According to DFT-LDA, Cd3HgS2Te2 (P3m1, no. 156) has an E_f of -0.40 eV atom⁻¹.
According to r2SCAN meta-GGA, TiRu4AlSi2 (P4/mmm, no. 123) has an E_f of -0.86 eV atom⁻¹.
At the HSE06 hybrid DFT level, Fe4Ag5 (I4/mmm, no. 139) (remark: doubtful: it relaxed to a cell whose proportions differ from the given one's by over 8%) shows an E_f of 0.18 eV atom⁻¹.
At the r2SCAN meta-GGA level, CaAs2O6 (R3, no. 146) shows an E_f of -1.80 eV atom⁻¹.
At the r2SCAN meta-GGA level, Zr3PS4 (C2/m, no. 12) shows an E_f of -1.68 eV atom⁻¹.
According to r2SCAN meta-GGA, K3Sr2TcO6 (C2/m, no. 12) has an E_f of -2.12 eV atom⁻¹.
According to DFT-LDA, ordered PbTe0.5Se0.5 (Pmmm, no. 47) has an E_f of -0.43 eV atom⁻¹.
According to r²SCAN+U, PbMn2OsO8 (Cmmm) has an E_f of -1.49 eV atom⁻¹.